Formula & Symmetry & Functional & ΔHf [eV/atom] & observed \\
\hline
trigonal Mg2SeBr2 & P-3m1 & rev-vdW-DF2 & -1.59 & - \\
HfSn3S6Se2 & P3m1 & rev-vdW-DF2 & -0.76 & - \\
orthorhombic zinc monoarsenide & - & LDA & -0.10 & - \\
monoclinic magnesium selenite (MgSeO3) & C2/c & HSE06 & -1.68 & MgSeO3 (amorphous): formation enthalpy = -892.22 kJ/mol (298 K) \\
hexagonal hafnium platinum carbide Hf3PtC2 & P6_3/mmc & r2SCAN & -1.02 & - \\
orthorhombic RhSn10Ge4AsO32 & Fmmm & r2SCAN & -1.71 & - \\
LaGa3Ge & Cmcm & r2SCAN & -0.45 & - \\
MnPd4Bi & C2/m & r2SCAN & -0.29 & - \\
tetragonal strontium calcium rhodium nitride SrCaRh2N2 & P-4m2 & r2SCAN & -0.69 & - \\
cubic Cs2NaGe3As & P2_13 & r2SCAN & -0.35 & - \\
orthorhombic neptunium tin fluoride Np2SnF11 & Ibam & r2SCAN+U & -3.46 & - \\
triclinic C2H10Ga2Ge4N2O12 & P-1 & r2SCAN+rVV10 & -1.21 & - \\
Nb2RhCu & P4/mmm & r2SCAN & -0.21 & - \\
rhombohedral CdGe7Te8 & R3m & r2SCAN+rVV10 & -0.08 & - \\
tetragonal LiLa2AgO2Te2 & P-4m2 & HSE06 & -2.28 & - \\
monoclinic titanium cobalt nickel arsenide Ti4CoNiAs2 & Pm & r2SCAN & -0.71 & - \\